{"compound": "Co5Ir3", "space_group": "#25", "method": "PBEsol+DMFT", "max. long-lived d moment (PM state) [μ_B]": 0.910, "maximum short-time (τ = 0) d-shell moment [μ_B]": 1.668, "quasi-particle mass in units of the bare band mass": 1.835}
{"compound": "Ca3InPd4", "space_group": "Im-3m", "method": "PET-OMAD-S (machine-learned potential)", "volume per atom [Å³ per atom]": 19.4}